formula	space group	method	result
In2SnC	P63/mmc	PET-OMAD-S (machine-learned potential)	unit cell volume (Z = 2) 158.1 Å³
Sc2RuCo	P4/mmm	r2SCAN	unit cell volume 62.50 Å³; number of formula units Z 1
CuAgSc$_2$S$_3$Te	Cm, #8	MACE-MPA-0+D3(BJ) (machine-learned potential)	unit cell volume (Z = 2) 377.4 Å³; volume per atom 23.59 Å³
C$_6$H$_4$ClN$_3$	P-1, #2	PET-OMAD-S+D3(BJ) (machine-learned potential)	unit cell volume (Z = 2) 287.0 Å³
Cu$_3$Sb (copper(I) antimonide)	Fm-3m, #225	r2SCAN+rVV10	unit cell volume (Z = 4) 231.4 Å³
SrPd$_4$Sn$_2$	P4$_2$/mnm, #136	r2SCAN	unit cell volume 281.8 Å³; number of atoms in the cell 14; volume per atom 20.13 Å³
KCrTe$_2$	R-3m, #166	r2SCAN	unit cell volume (hexagonal axes) 355.7 Å³; number of formula units Z 3; volume per atom 29.64 Å³
Mo$_5$B$_6$	Cmmm, #65	PBEsol	unit cell volume (22 atoms) 214.0 Å³
Ga3Al2B3P8	P222	PBEsol	unit cell volume (Z = 1) 266.7 Å³; volume per atom 16.67 Å³
NbW$_2$Se$_2$S$_4$	R3m, #160	r2SCAN+rVV10	unit cell volume (hexagonal axes) 523.5 Å³; number of formula units Z 3
MgVO$_3$	Cmcm, #63	r2SCAN	unit cell volume 277.3 Å³; number of formula units Z 4
Ti$_3$B$_8$O$_6$N$_8$	P3, #143	r2SCAN	unit cell volume 262.5 Å³; number of formula units Z 1
cubic potassium magnesium trichloride	-	PET-OMAD-S (machine-learned potential)	unit cell volume (5 atoms) 120.5 Å³
BiSb$_3$Se$_4$Te$_2$	Pm, #6	PET-MAD-S 1.6+D3(BJ) (machine-learned potential)	unit cell volume (Z = 1) 292.9 Å³
wurtzite GaN	P63mc	PBEsol	unit cell volume 45.64 Å³; number of atoms in the cell 4; volume per atom 11.41 Å³
Na$_2$MgGeO$_4$	C2/m, #12	PET-OMAD-S (machine-learned potential)	unit cell volume (16 atoms) 165.2 Å³